C10H20MnO12 in P-1 by HSE06 => calculated least direct gap 4.25 eV
B5CdK3O10 in P21/c by MS2 => calculated least direct gap 4.17 eV
Cr4Se8U in R-3m by HSE06 => calculated least direct gap 0.70 eV
CuMnRb2Se4 in Fddd by HSE06 => calculated least direct gap 0.40 eV
ClTe in C2/m by rev-vdW-DF2 => calculated least direct gap 0.78 eV
GaSiSe in P-3m1 by HSE06 => calculated least direct gap 1.66 eV
Al2Br6I2Mn in C2/m by HSE06 => calculated least direct gap 4.37 eV, calculated band gap with spin-orbit coupling 4.18 eV
F8Hg2PbSr in I-4m2 by HSE06 => calculated least direct gap 4.41 eV, calculated band gap with spin-orbit coupling 3.70 eV, calculated least direct gap with spin-orbit coupling 4.36 eV
Ag3F8Li3Zn in R-3m by r2SCAN => calculated least direct gap 2.45 eV
Cl3CsZn in C2/m by HSE06 => calculated least direct gap 6.05 eV, calculated band gap with spin-orbit coupling 6.04 eV
YAsTe in Pnma by r2SCAN+rVV10 => calculated least direct gap 0.38 eV, calculated band gap with spin-orbit coupling 0.32 eV
H3Mn2Mo2NaO10 in C2/m by HSE06 => calculated least direct gap 3.49 eV
AlN6Ta3 in R-3 by r2SCAN => calculated least direct gap 2.34 eV
GaK2NaSb2 in Ibam by HSE06 => calculated least direct gap 1.19 eV
BiF4Na in P4/mmm by HSE06 => calculated least direct gap 6.48 eV, calculated band gap with spin-orbit coupling 4.50 eV, calculated least direct gap with spin-orbit coupling 5.91 eV
Mg3O4Zn in Pmmm by GW (G0W0@r2SCAN) => calculated least direct gap 6.46 eV, quasiparticle weight at valence top 0.80, quasiparticle weight at conduction bottom 0.85, calculated band gap with spin-orbit coupling 5.87 eV, calculated least direct gap with spin-orbit coupling 6.46 eV